DFT results

Task: estimate the r²SCAN result for Ir4Si5 [P21/m, #11].
Answer: net magnetization 0.00 Bohr magnetons per atom

Task: estimate the r²SCAN result for ZnCu2Ca2Ge3 [P21/m, #11].
Answer: net magnetization 0.00 Bohr magnetons per atom

Q: What does PBE give for WBeN2 [R3m, #160]?
A: The net magnetization is 0.00 Bohr magnetons per atom.

Task: estimate the PBE result for Gd2CoMnO6 [P21/c].
Answer: net magnetization 0.00 Bohr magnetons per atom

Task: estimate the r²SCAN result for AlCu3Zr2 [P63/mmc, #194].
Answer: net magnetization 0.39 Bohr magnetons per atom

Q: What does r²SCAN give for FeLi5N3 [C2/m, #12]?
A: The net magnetization is 0.00 Bohr magnetons per atom.

Q: What does r²SCAN give for InZn2NaS4 [R-3m, #166]?
A: The net magnetization is 0.00 Bohr magnetons per atom.

Task: estimate the r²SCAN result for SnY3 [I-4, #82].
Answer: net magnetization 0.72 Bohr magnetons per atom

Q: What does PBE give for LaC2 [Pa-3]?
A: The net magnetization is 0.00 Bohr magnetons per atom.

Q: What does r²SCAN+rVV10 give for Al2RaPo2Te2 [Cccm, #66]?
A: The net magnetization is 0.00 Bohr magnetons per atom.

Q: What does r²SCAN+rVV10 give for Ni2MnP2 [I4/mmm, #139]?
A: The net magnetization is 0.00 Bohr magnetons per atom.

Task: estimate the HSE06 result for LuKO2 [R-3m, #166].
Answer: net magnetization 0.00 Bohr magnetons per atom

Q: What does r²SCANh give for BaSrO2 [P4/mmm]?
A: The net magnetization is 0.00 Bohr magnetons per atom.

Q: What does r²SCAN give for SnGaCa [P63/mmc, #194]?
A: The net magnetization is 0.00 Bohr magnetons per atom.

Q: What does r²SCAN+rVV10 give for TaSe2Cl2 [C2/m, #12]?
A: The net magnetization is 0.00 Bohr magnetons per atom.

Q: What does HSEsol give for AgBaSb [P63/mmc, #194]?
A: The net magnetization is 0.00 Bohr magnetons per atom.